Computed values

Within CHGNet 0.3.0 (machine-learned potential), ZnGa2S4 (P-42m) is found to have a cell volume of 153.7 Å³, a number of atoms in the cell of 7 and a volume per atom of 21.96 Å³. In2YCsI6 (R3, no. 146) was studied in DFT-PBEsol, where its cell volume (hexagonal axes) equals 1401 Å³ and its number of atoms in the cell equals 30.